Calculated properties

Calculations on Ba₂CuSe₃ in Pnma, orthorhombic with r²SCAN yield a crystal density of 5.44 g cm⁻³, an energy relative to competing phases of 44 meV per atom, a crystal binding energy relative to isolated atoms of 4.22 eV atom⁻¹ and a DOS at EF of 0.69 per eV per atom.
Calculations on Pt₂AlSn in P2₁/m, monoclinic with r²SCAN yield a theoretical fundamental gap including spin–orbit effects of 0.00 eV.